First-principles data

Cd3Be3S2Se4 (P3m1) was studied in AM05, where its orientationally averaged effective hole mass (harmonic average) equals 0.451 m0.
Within r2SCAN, Pt5ZnTe (P4/mmm) is found to have an Im ε_inter at ħω = 0.5 eV of 49, an Im ε_inter at ħω = 0.75 eV of 63, an Im ε_inter at ħω = 1 eV of 66, an Im ε_inter at ħω = 1.25 eV of 89, an Im ε_inter at ħω = 1.5 eV of 60 and an Im ε_inter at ħω = 2 eV of 32.
CaCuO2 (P4/mmm) (at 600 K) was studied in r2SCAN, where its κph ∥ a equals 5.5 W/m·K, its lattice thermal conductivity κl in the b direction equals 5.5 W/m·K and its phonon thermal conductivity parallel to c equals 3.5 W/m·K.
Co5Cu (P-6m2) was studied in PET-OMat-S (machine-learned potential), where its lowest Γ-point phonon frequency excluding acoustic modes (imaginary reported as negative) equals 67.80 cm⁻¹.